| crystal | symmetry | case | theory | strain normal to the (10-10) plane [%] |
|---|---|---|---|---|
| FrLuSe2 | R-3m | +0.8% biaxial strain in the (10-10) plane | r2SCAN | -0.502 |